optB88-vdW predicts that MgZnO2 [No. 156] has a volume of the conventional unit cell of 48.71 Å³ and a number of formula units Z of 1.